PBEsol+SOC gives tetragonal BaAuSn3 in I4mm, tetragonal a resistivity at 300 K of 20.0 μΩ cm.